{"compound": "tetragonal Sc2ZnZr", "space_group": "P4/mmm", "method": "r2SCAN meta-GGA", "cell volume [Å³]": 84.85, "number of formula units Z": 1}
{"compound": "tetragonal N4Zr5", "space_group": "I4/m", "method": "r2SCAN meta-GGA", "unit cell volume [Å³]": 242.3, "number of formula units Z": 2, "volume per atom [Å³]": 13.46}
{"compound": "monoclinic AsO3Y", "space_group": "P2_1/c", "method": "r²SCAN+rVV10", "unit-cell volume (Z = 4) [Å³]": 297.6}
{"compound": "monoclinic C16H28N2O2Zn", "space_group": "C2", "method": "HSE06+D3", "unit cell volume (196 atoms) [Å³]": 1680}
{"compound": "Hf2MnFe4Ir", "space_group": "Fd-3m", "method": "r2SCAN meta-GGA", "unit cell volume [Å³]": 1862, "number of atoms in the cell": 128}
{"compound": "tetragonal NiO6RhTe", "space_group": "P4_2nm", "method": "r²SCAN+U", "unit cell volume [Å³]": 192.2, "number of atoms in the cell": 18, "volume per atom [Å³]": 10.68}
{"compound": "orthorhombic Pd3PtTi2", "space_group": "Pmm2", "method": "optB88-vdW", "remark": "doubtful: it relaxed to a cell whose proportions differ from the given one's by over 8%", "unit cell volume (Z = 1) [Å³]": 92.94}
{"compound": "Ba3Sr2As4", "space_group": "Cmc21", "method": "r2SCAN meta-GGA", "cell volume [Å³]": 1197, "number of atoms in the cell": 36, "volume per atom [Å³]": 33.25}
{"compound": "triclinic MoTi6V2", "space_group": "P-1", "method": "r2SCAN meta-GGA", "volume of the unit cell [Å³]": 147.0, "number of atoms in the cell": 9}
{"compound": "rhombohedral ordered LuTe0.5S0.5", "space_group": "R3m", "method": "PET-MAD-S 1.6 (machine-learned potential)", "unit cell volume (hexagonal axes, 12 atoms) [Å³]": 277.1}
{"compound": "orthorhombic BrF3Sn", "space_group": "Pmmn", "method": "PET-MAD-S 1.6+D3(BJ) (machine-learned potential)", "conventional cell volume [Å³]": 195.6, "number of formula units Z": 2}
{"compound": "tetragonal Fe3MnPd2Pt2", "space_group": "P4mm", "method": "PET-OMat-S (machine-learned potential)", "volume of the conventional unit cell (Z = 1) [Å³]": 113.4}